When Hf5RuRh4 in P4/mmm is calculated with r²SCAN, the resistivity times mean free path along worst axis is 9.69 ×10⁻¹⁶ Ω m².

When rhombohedral YTiN2 in R-3m is calculated with r²SCAN, the resistivity times mean free path along worst axis is 12.1 ×10⁻¹⁶ Ω m².

When orthorhombic Pd2PtSe4 in Imma is calculated with r²SCAN, the resistivity times mean free path along worst axis is 38.8 ×10⁻¹⁶ Ω m².

When trigonal BaMgZn2Ge2 in P-3m1 is calculated with r²SCAN, the resistivity times mean free path along worst axis is 82.2 ×10⁻¹⁶ Ω m².

We ran r²SCAN on monoclinic VCuZn3 in C2/m and found that its resistivity times mean free path along worst axis is 26.6 ×10⁻¹⁶ Ω m².

When monoclinic ZrTiNb4 in P2/m is calculated with r²SCAN, the resistivity times mean free path along worst axis is 10.2 ×10⁻¹⁶ Ω m².

We ran r2SCAN+rVV10 on orthorhombic Sr2ScP2 in Ibam and found that its resistivity times mean free path along worst axis is 547 ×10⁻¹⁶ Ω m².

When Sc4Hf3NbN8 in R-3m is calculated with r²SCAN, the resistivity times mean free path along worst axis is 14.7 ×10⁻¹⁶ Ω m².

We ran r²SCAN on orthorhombic AgAu3Zn8 in Fmmm and found that its resistivity times mean free path along worst axis is 11.8 ×10⁻¹⁶ Ω m².

When hexagonal Ag5Mg3F12 in P-62m is calculated with r²SCAN, the resistivity times mean free path along worst axis is 223 ×10⁻¹⁶ Ω m² and the spin polarisation of current is -93 %.

We ran r²SCAN on tetragonal Sc2AuAlC in P4/mmm and found that its resistivity times mean free path along worst axis is 13.5 ×10⁻¹⁶ Ω m².

When orthorhombic Ti6MnFe5 in Cmmm is calculated with r²SCAN, the resistivity times mean free path along worst axis is 19.3 ×10⁻¹⁶ Ω m².

We ran r²SCAN on monoclinic NiPd8Cu2 in C2/m and found that its resistivity times mean free path along worst axis is 14.4 ×10⁻¹⁶ Ω m² and its spin polarisation of current is 46 %.

We ran r2SCAN+rVV10 on Ba2BiSb in Amm2 and found that its resistivity times mean free path along worst axis is 234 ×10⁻¹⁶ Ω m².

We ran r²SCAN on Sc5Rh4Al in P4/mmm and found that its resistivity times mean free path along worst axis is 28.0 ×10⁻¹⁶ Ω m².

When tetragonal TiVZn2 in P4/mmm is calculated with r²SCAN, the resistivity times mean free path along worst axis is 36.3 ×10⁻¹⁶ Ω m².

We ran r²SCAN on Ca2ScPt4Ga3 in P-4m2 and found that its resistivity times mean free path along worst axis is 38.5 ×10⁻¹⁶ Ω m².

When hexagonal Sr2ZnAs2 in P-6m2 is calculated with r2SCAN+rVV10, the resistivity times mean free path along worst axis is 728 ×10⁻¹⁶ Ω m².

We ran r²SCAN on tetragonal NbPd6Te in P4/mmm and found that its resistivity times mean free path along worst axis is 16.7 ×10⁻¹⁶ Ω m².

We ran r²SCAN on tetragonal MnBe12 in I4/mmm and found that its resistivity times mean free path along worst axis is 21.3 ×10⁻¹⁶ Ω m² and its spin polarisation of current is -17 %.

We ran r²SCAN on Mg6IrGa2 in P-62m and found that its resistivity times mean free path along worst axis is 19.1 ×10⁻¹⁶ Ω m².

When Hf2V4Ga3C3 in C2/c is calculated with r²SCAN, the resistivity times mean free path along worst axis is 44.5 ×10⁻¹⁶ Ω m².

When orthorhombic La3Au5 in Fdd2 is calculated with r²SCAN, the resistivity times mean free path along worst axis is 36.5 ×10⁻¹⁶ Ω m².

We ran r²SCAN on orthorhombic Ca6Mg5Ag in Cmmm and found that its resistivity times mean free path along worst axis is 16.1 ×10⁻¹⁶ Ω m².

When tetragonal Ti4VSi3 in I4/mcm is calculated with r²SCAN, the resistivity times mean free path along worst axis is 28.6 ×10⁻¹⁶ Ω m².

We ran r²SCAN on monoclinic MnPd12Au5 in C2/m and found that its resistivity times mean free path along worst axis is 11.7 ×10⁻¹⁶ Ω m² and its spin polarisation of current is 30 %.

When tetragonal Ca2AuGa3Al4 in P-4m2 is calculated with r²SCAN, the resistivity times mean free path along worst axis is 91.0 ×10⁻¹⁶ Ω m².

When ErZn12 in I4/mmm is calculated with r²SCAN, the resistivity times mean free path along worst axis is 20.0 ×10⁻¹⁶ Ω m².

We ran r²SCAN on monoclinic La5Co in C2/m and found that its resistivity times mean free path along worst axis is 44.5 ×10⁻¹⁶ Ω m².

When Y3MoB7 in Cmcm is calculated with r²SCAN, the resistivity times mean free path along worst axis is 76.0 ×10⁻¹⁶ Ω m².

When hexagonal Mg3RuAg2In3 in P-62m is calculated with r²SCAN, the resistivity times mean free path along worst axis is 22.2 ×10⁻¹⁶ Ω m².

We ran r²SCAN on tetragonal Sc2Ir4AlSi3 in P-4m2 and found that its resistivity times mean free path along worst axis is 18.5 ×10⁻¹⁶ Ω m².